Computed values

| formula | symmetry | method | remark | ΔE_mix vs. I41/a CaAg2Se4 and I41/a MgAg2Se4 [meV per atom] |
|---|---|---|---|---|
| CaMgAg4Se8 | I-4 | WC | doubtful: it includes the strain energy of another functional's geometry | 0.747 |